Simulation summary

Formula; Symmetry; Method; Lowest optical phonon at the zone centre (negative if imaginary) [cm⁻¹]
CaAu; Cmcm; r2SCAN; 59.78